Crystal	Space group	Method	Remark	Result
ScIn7Si8O28	C2	r2SCANh	-	net moment 0.00 μB/formula unit
Co4Al3Ge	Pmmm	TASK	other calculations of this phase find no net moment	net magnetic moment 1.68 μB/formula unit
TiCrC2	P4/mmm	GGA-PBE	not the ground state	magnetic moment 1.31 μB per formula unit
Ti3VC2N2	R-3m	r²SCAN	-	magnetic moment 0.00 μB/formula unit